Computed values

When K<sub>2</sub>NaPO<sub>4</sub> (I-4) (gap: HSE06, wavelength: 589, thickness: 500) is calculated with r²SCAN+rVV10 with independent particles and HSE06's gap, at 589 nm, the index of refraction at λ = 589 nm (if hν is below the direct bandgap) is 1.55 and the Δn at 589 nm (for hν < direct E<sub>g</sub>) is 0.001.
We ran r²SCAN with independent particles and HSE06's gap, at 589 nm on Ba3MoO6 (Fm-3m) (gap: HSE06, wavelength: 589, thickness: 500) and found that its index of refraction at λ = 589 nm (if hν is below the direct bandgap) is 2.19 and its Δn at 589 nm (for hν < direct E<sub>g</sub>) is 0.000.
We ran r²SCAN with independent particles and G0W0's gap, at 589 nm on Cs2NaInH6 (Fm-3m) (gap: G0W0, wavelength: 589, thickness: 500) and found that its index of refraction at λ = 589 nm (if hν is below the direct bandgap) is 1.86 and its Δn at 589 nm (for hν < direct E<sub>g</sub>) is 0.000.
We ran r²SCAN with independent particles and HSE06's gap, at 589 nm on Pb2Hg4CdF10 (I4/mmm) (gap: HSE06, wavelength: 589, thickness: 500) and found that its index of refraction at λ = 589 nm (if hν is below the direct bandgap) is 2.02 and its Δn at 589 nm (for hν < direct E<sub>g</sub>) is 0.292.
When Rb2PbMgBr6 (C2/m) (gap: HSE06, wavelength: 589, thickness: 500) is calculated with r²SCAN with independent particles and HSE06's gap, at 589 nm, the index of refraction at λ = 589 nm (if hν is below the direct bandgap) is 1.96 and the Δn at 589 nm (for hν < direct E<sub>g</sub>) is 0.017.
When Sr<sub>3</sub>Ca<sub>2</sub>SnS<sub>6</sub> (P1) (gap: HSE06, wavelength: 589, thickness: 500) is calculated with r²SCAN with independent particles and HSE06's gap, at 589 nm, the index of refraction at λ = 589 nm (if hν is below the direct bandgap) is 2.54 and the Δn at 589 nm (for hν < direct E<sub>g</sub>) is 0.259.
When Ca(SCN)2 (C2/c) (gap: own, wavelength: 589, thickness: 500) is calculated with r²SCAN with independent particles and r²SCAN's gap, at 589 nm, the index of refraction at λ = 589 nm (if hν is below the direct bandgap) is 2.16 and the Δn at 589 nm (for hν < direct E<sub>g</sub>) is 0.660.